Computed values

Sc3Pd2Au (P4/mmm) by mBEEF => unit cell volume 110.4 Å³, number of atoms in the cell 6
Zn4SnSe2Te3 (R3m, No. 160) by PET-OMAD-S (machine-learned potential) => unit-cell volume (hexagonal axes, 30 atoms) 747.2 Å³
In4NAs2P (P3m1, No. 156) by HISS => unit cell volume 190.0 Å³, number of atoms in the cell 8
GaCoLa2O6 (R-3, No. 148) by r2SCANh => unit cell volume (hexagonal axes) 337.5 Å³, number of formula units Z 3
Ag2Si3 (P63/mmc) by PBEsol => cell volume 178.9 Å³, number of atoms in the cell 10, volume per atom 17.89 Å³
CSi3 (C2, No. 5) by MACE-MPA-0 (machine-learned potential) => volume of the conventional unit cell (16 atoms) 246.6 Å³
VTaGe (I4/mmm, No. 139) by r2SCAN => cell volume V 182.6 Å³, number of formula units Z 4
TiPtSe4 (P2/m) by rVV10 => cell volume 135.6 Å³, number of formula units Z 1
ZnAg2SiS2Se2 (C2, No. 5) by MACE-MPA-0 (machine-learned potential) => cell volume 371.3 Å³, number of formula units Z 2, volume per atom 23.21 Å³
Mg2STe (P3m1, No. 156) by MACE-MPA-0 (machine-learned potential) => unit cell volume 114.7 Å³, number of formula units Z 1, volume per atom 28.67 Å³
GaCsH4 (F-43m, No. 216) by r2SCAN => cell volume V 491.4 Å³, number of formula units Z 4
Fe4ThP12 (Im-3, No. 204) by r2SCAN => unit cell volume (34 atoms) 471.2 Å³
Ni3Pt5 (P-1) by r2SCAN => unit-cell volume 444.5 Å³, number of atoms in the cell 32
K4HCl2 (R-3m, No. 166) by r2SCAN+rVV10 => cell volume (hexagonal axes) 704.8 Å³, number of formula units Z 3, volume per atom 33.56 Å³
Cd2TaTi3C2 (P3m1, No. 156) by PBEsol => unit-cell volume 117.5 Å³, number of atoms in the cell 8, volume per atom 14.69 Å³
Al2AsSb (R3m, No. 160) by PBE => unit cell volume (hexagonal axes, 12 atoms) 325.8 Å³